Calculated properties

P6₃/mmc Tl (0001) deposited on R3m MoS₂ (0001) | r2SCAN+rVV10 with HSE06 band edges (remark: this method failed a lab check: a barrier's change between two metals on one substrate) | n-type Schottky barrier height: 0.33 eV | p-type Schottky barrier height: 1.08 eV
KLaGeSe₄ (P2₁) | hybrid DFT (HSE06) | calculated lowest direct bandgap: 2.59 eV | calculated band gap with SOC: 2.46 eV
C₇H₁₄INaO₆ (C222₁) | r2SCAN+rVV10 | ratio of bulk modulus to shear modulus: 2.84 | P-wave velocity V_P: 3.16 km s⁻¹ | speed of sound (transverse waves): 1.55 km s⁻¹ | average sound speed v_avg: 1.74 km s⁻¹ | Debye temperature (Θ_D): 238 K | minimum phonon thermal conductivity: 0.74 W/(m·K)
FeNbTe₄ (Pmn2₁) | r2SCAN+rVV10 | calculated band gap with SOC: 0.00 eV
La₃AgSn₃ (C2/m) | DFT (r2SCAN) | plasma energy ħω_p: 1.54 eV | √⟨v_F²⟩: 2.56 ×10⁵ m/s | ρλ: 58.3 ×10⁻¹⁶ Ω m² | plasma frequency along the direction where it is lowest: 1.39 eV | largest intraband plasma frequency: 1.77 eV | resistivity × MFP along the best axis: 46.4 ×10⁻¹⁶ Ω m²
NbMnP (P-62m) | DFT (r2SCAN) | D(E_F): 0.44 per eV per atom
Tl₂Np₃TeO₁₂ (P1̄) | r2SCAN+U | calculated lowest direct bandgap: 1.59 eV | calculated band gap with SOC: 1.04 eV
Na₃SiTe₃ (P2₁/c) | hybrid DFT (HSE06) | calculated energy gap: 2.72 eV
hcp yttrium (P6₃/mmc), (101̄1) facet, Y termination above Y | DFT (r2SCAN) | surface energy: 1.03 J m⁻²
Pm-3m ThTe(110) on P-4m2 AlInP2(112) [zincblende (110)] | r2SCAN+rVV10 with HSE06 band edges (remark: this method failed a lab check: a barrier's change between two metals on one substrate) | n-type Schottky barrier height: 0.19 eV | p-type Schottky barrier height: 2.00 eV
YMg2Ag4Zn (R-3m) | DFT (r2SCAN) | real permittivity ε′ at 633 nm: -10 | dielectric loss factor ε″ at 633 nm wavelength: 10
vanadium (V) (Pmma) | DFT (r2SCAN) | reflectance at a wavelength of 450 nm: 59 % | reflectance at a wavelength of 550 nm: 59 % | reflectance at a wavelength of 633 nm: 58 % | reflectance at a wavelength of 650 nm: 58 %
Ru₂CuAl₃ (Cmmm), 99Ru Mössbauer effect | DFT (r2SCAN) | isomeric shift of ruthenium referred to Ru metal: -0.45 mm/s | electric quadrupole interaction parameter eQV_zz for ruthenium: 0.08 mm/s | EFG V_zz (Ru): 1.07 ×10²¹ V/m² | (V_xx − V_yy)/V_zz at the Ru site: 0.57
Fr₅NpO₆ (C2/m) | r2SCAN + SOC | valence-band spin splitting: 0.00 meV | valence-band spin-splitting coefficient α: 0.00 eV Å | spin splitting Δ_CB: 0.00 meV | spin-splitting parameter α of the conduction band: 0.00 eV Å
Nb₈Ir (Fmmm) | DFT (r2SCAN) | E_form: -0.20 eV/atom
GeVSe4 (P2/m) | hybrid DFT (HSE06) | calculated energy gap: 0.00 eV
Ga₇PAs₂Sb₄ (Imm2), neutral point defect V_Sb (site 4 of 4), 28-atom cell, μ_i = μ_i(pure element) | optB88-vdW (remark: doubtful: it includes the strain energy of another functional's geometry) | defect formation energy: 1.92 eV
Ba(OH)₂·H₂O (Pmc2₁) | r2SCAN+rVV10 | atomic volume: 10.4 Å³ per atom
V4CrFe (P4/mmm), +2% biaxial strain in the (001) plane | WC | D(E) averaged from about 0.2 eV below to about 0.2 eV above E_F: 0.740 states/eV per atom
Pd₃PtAg (C2/m) | r2SCAN + SOC | spin-only magnetisation: 0.17 T
MgV₂Ru₃ (P4/mmm) | DFT (r2SCAN) | bulk modulus B: 196 GPa
β-gallium oxide, (Mg_Ga + Mg_Ga) complex | PBE0 | binding energy of the complex ((Mg_Ga-Mg_Ga)[+] from Mg_Ga[0] + Mg_Ga[+], positive means attraction): 0.07 eV | binding energy of the complex ((Mg_Ga-Mg_Ga)[0] from Mg_Ga[0] + Mg_Ga[0], positive means attraction): -0.03 eV | binding energy of the complex ((Mg_Ga-Mg_Ga)[-] from Mg_Ga[-] + Mg_Ga[0], positive means attraction): -0.11 eV | binding energy of the complex ((Mg_Ga-Mg_Ga)[2-] from Mg_Ga[-] + Mg_Ga[-], positive means attraction): -0.46 eV
LaIrF₇ (P2₁/c) | DFT (r2SCAN) | phonon cutoff frequency: 654 1/cm | DOS-weighted average phonon frequency ω_av: 268 1/cm | Debye temp. (from avg. phonon frequency): 514 K | maximum phonon gap: 87 1/cm | ZPE: 49.8 meV per atom | specific heat capacity at constant volume c_V (T = 298 K): 0.408 kJ/(kg K)
BaTmF₅ (C2/c) | DFT (r2SCAN) | energy offset between the first and second valence bands: 0.03 eV